First-principles data

[r2SCAN+rVV10 with HSE06 band edges] cubic CdTe(111)A/rhombohedral Al2O3(0001) heterostructure, lattice match 3: barrier height for holes going from CdTe to Al2O3 = 2.11 eV, barrier height for electrons going from Al2O3 to CdTe = -4.79 eV
[r2SCAN+rVV10 with HSE06 band edges] tetragonal PtS(101)/orthorhombic Y3GaO6(110) heterostructure: barrier height for holes going from PtS to Y3GaO6 = 2.07 eV, barrier height for electrons going from Y3GaO6 to PtS = -1.79 eV
[r2SCAN+rVV10 with HSE06 band edges] R-3m LaCuO2(01-12) on Pmn21 Cu2CdGeS4(010): barrier height for holes going from LaCuO2 to Cu2CdGeS4 = -0.74 eV, barrier height for electrons going from Cu2CdGeS4 to LaCuO2 = 1.38 eV
[r2SCAN+rVV10 with HSE06 band edges] R-3m CuAlO2(01-12) on I-42d CuInSe2(110): barrier height for holes going from CuAlO2 to CuInSe2 = -0.998 eV, barrier height for electrons going from CuInSe2 to CuAlO2 = 1.76 eV
[r2SCAN+rVV10 with dielectric-dependent hybrid r2SCAN band edges] tetragonal MgSiAs2(001)/tetragonal AlInAs2(001) [zincblende (100)] heterostructure, lattice match 2 (remark: not checked against measurements): barrier height for holes going from MgSiAs2 to AlInAs2 = -0.19 eV, barrier height for electrons going from AlInAs2 to MgSiAs2 = 0.19 eV
[r2SCAN+rVV10 with HSE06 band edges] orthorhombic Ba2ZnSb2(010)/rhombohedral BaNiF6(10-10) heterostructure: barrier height for holes going from Ba2ZnSb2 to BaNiF6 = 3.62 eV
[r2SCAN+rVV10 with HSE06 band edges] cubic Y2O3(110)/tetragonal CuAlS2(110) heterostructure: barrier height for holes going from Y2O3 to CuAlS2 = -2.80 eV, barrier height for electrons going from CuAlS2 to Y2O3 = -0.257 eV
[r2SCAN+rVV10 with HSE06 band edges] monoclinic ZnWO4(010)/orthorhombic PtO2(100) heterostructure: barrier height for holes going from ZnWO4 to PtO2 = -1.16 eV, barrier height for electrons going from PtO2 to ZnWO4 = 1.07 eV